- PbC2O4 [C2/c]: r²SCAN+rVV10 (remark: doubtful) reciprocal of the direction-averaged inverse hole effective mass 1.712 m0
- MgCuAgSiS4 [I-4]: DFT (PBEsol) reciprocal of the direction-averaged inverse hole effective mass 0.584 m0
- Ca4Ag4Te4ICl3 [Cm]: rev-vdW-DF2 reciprocal of the direction-averaged inverse hole effective mass 0.511 m0
- AgKRbP [Ama2]: DFT (PBEsol) (remark: doubtful: two programs disagree under PBEsol) reciprocal of the direction-averaged inverse hole effective mass 2.078 m0
- ordered Mg0.25Hg0.5Zn0.25Se [R3m]: r2SCAN meta-GGA reciprocal of the direction-averaged inverse hole effective mass 0.143 m0
- IBr3 [P-1], at 1 GPa: rev-vdW-DF2 reciprocal of the direction-averaged inverse hole effective mass 1.801 m0
- MgHgS2 [P3m1]: MS2 reciprocal of the direction-averaged inverse hole effective mass 0.336 m0
- Fr2CsHF2 [C2/m]: DFT (PBEsol) reciprocal of the direction-averaged inverse hole effective mass 7.164 m0, Hill shear modulus 9.19 GPa, E_VRH 23.61 GPa, maximum phonon frequency at Γ (simulation cell) 672.5 cm^-1, ΔH_mix relative to Fr3HF2 (P-3m1) and Cs3HF2 (P-3m1) 1.926 meV/atom, Poisson's ratio ν_H in the Hill approximation 0.284
- Sn3Al3Sr2BaH3 [R3]: MS0 reciprocal of the direction-averaged inverse hole effective mass 0.216 m0
- WLi3O3H3 [R3]: r2SCAN meta-GGA (remark: doubtful) reciprocal of the direction-averaged inverse hole effective mass 3.371 m0
- SnLiNaO3 [C2]: MS0 (remark: doubtful) reciprocal of the direction-averaged inverse hole effective mass 2.817 m0
- RbSr2TaO5 [Immm]: mBEEF (remark: doubtful) reciprocal of the direction-averaged inverse hole effective mass 3.130 m0
- YTaN2O [Pmc21]: DFT (PBEsol) reciprocal of the direction-averaged inverse hole effective mass 0.663 m0, Hill shear modulus 97.51 GPa, E_VRH 246.2 GPa, Poisson's ratio ν_H in the Hill approximation 0.262, aggregate compressional wave velocity V_P 6.004 km/s
- CuIn4AlTe8 [P-42m]: PBEsol+D3(BJ) (remark: doubtful) reciprocal of the direction-averaged inverse hole effective mass 0.198 m0
- ZnPbMgSe3 [P6_3mc], at 6 GPa: TASK reciprocal of the direction-averaged inverse hole effective mass 0.606 m0
- HZn2PSe5 [P-1]: DFT (PBEsol) reciprocal of the direction-averaged inverse hole effective mass 0.624 m0
- SrB2PtO6 [R-3], -3.6% biaxial strain in the (0001) plane, other dimensions held: TASK reciprocal of the direction-averaged inverse hole effective mass 2.143 m0
- CaC2 [I4/mmm], +4.5% biaxial strain in the (001) plane: AM05 reciprocal of the direction-averaged inverse hole effective mass 1.994 m0, total energy per atom referenced to zero strain 19.79 meV/atom, avg. in-plane stress (+ = tension) 4.184 GPa
- ScIn2YN4 [R3m]: DFT-LDA reciprocal of the direction-averaged inverse hole effective mass 0.413 m0
- RaB2H6 [R3m]: DFT (PBEsol) reciprocal of the direction-averaged inverse hole effective mass 1.171 m0, Hill shear modulus 7.74 GPa, E_VRH 20.85 GPa, elastic stiffness c11 48.91 GPa, elastic stiffness c12 32.78 GPa
- Zn2Cd3MgS6 [Cm]: r2SCAN meta-GGA reciprocal of the direction-averaged inverse hole effective mass 0.539 m0
- Cd2Mg2CsAs3 [Pmmm]: DFT (PBEsol) reciprocal of the direction-averaged inverse hole effective mass 0.200 m0
- Fr2HfH6 [P-3m1]: r2SCAN meta-GGA reciprocal of the direction-averaged inverse hole effective mass 0.962 m0
- AuAgK2O2 [C2/m]: r2SCAN meta-GGA (remark: doubtful) reciprocal of the direction-averaged inverse hole effective mass 0.768 m0